formula & symmetry & functional & result \\
\hline
monoclinic BaCuIrO₅ & C2/c & r2SCAN+U & magnitude of the Cu quadrupole coupling constant 88.8 MHz; highest Cu NQR frequency 44.4 MHz \\
Rb2Nb6VCl18 & R-3 & r2SCAN+U & magnitude of the Nb quadrupole coupling constant 56.2 MHz; highest Nb NQR frequency 9.37 MHz; main component Vzz of the EFG tensor at V -0.16 ×10²¹ V/m²; EFG asymmetry parameter η at the V site 0.00; magnitude of the V quadrupole coupling constant 0.201 MHz; highest V NQR frequency 0.043 MHz \\
tetragonal LaSbS & P4/nmm & r2SCAN+rVV10 & magnitude of the Sb quadrupole coupling constant 550 MHz; highest Sb NQR frequency 165 MHz; main component Vzz of the EFG tensor at S -2.76 ×10²¹ V/m²; EFG asymmetry parameter η at the S site 0.00; magnitude of the S quadrupole coupling constant 4.64 MHz; highest S NQR frequency 2.32 MHz \\
rhombohedral YAgS₂ & R3̄m & r2SCAN+rVV10 & magnitude of the S quadrupole coupling constant 9.07 MHz; highest S NQR frequency 4.53 MHz \\